Computed values

- Ge3PO4F3 (space group P1): r2SCAN ε∞ 2.92, phonon contribution to the static permittivity 5.79, refractive index 1.71, birefringence 0.044, optical reflectivity at photon energies below Eg 0.068, electronic polarisability 16.8 Å³ per formula unit
- lanthanum(III) fluoride (space group P6_3cm): r2SCAN (remark: has imaginary modes) ε∞ 2.76, phonon contribution to the static permittivity 12.2, refractive index 1.66, birefringence 0.004, optical reflectivity at photon energies below Eg 0.062, electronic polarisability 4.83 Å³ per formula unit [measured: LaF3 (P-3c1): refractive index = 1.602 (at 546 nm)]
- AlInN2 (space group Pna2_1): HSE06 ε∞ 5.22, refractive index 2.29, birefringence 0.061, optical reflectivity at photon energies below Eg 0.153, electronic polarisability 7.10 Å³ per formula unit
- TlCrO3 (space group Pnma): HSE06 ε∞ 6.18, refractive index 2.49, birefringence 0.069, optical reflectivity at photon energies below Eg 0.182, electronic polarisability 8.38 Å³ per formula unit